Simulation summary

Within HSE06 hybrid DFT, a vacancy–H defect pair (V_{Hf}–H_{i}) in hafnon (HfSiO4) (remark: the host may rearrange around v_Hf–H_i(+1)) is found to have an Eb (energy released on pairing) for V_{Hf} (q = 0) + H_{i} (q = +1) ⇌ (V_{Hf}–H_{i}) (q = +1) of 1.86 eV. Interstitial H next to interstitial H in monoclinic ZrO2 (space group P21/c) was studied in HSE06 hybrid DFT, where its Eb (energy released on pairing) for Fermi level at the host's own trapped hole's level equals -0.12 eV, its Eb (energy released on pairing) for EF at midgap equals -0.12 eV, its Eb (energy released on pairing) for EF at the CBM equals -0.08 eV and its Eb (energy released on pairing) for neutral pair from neutral constituents equals 2.90 eV.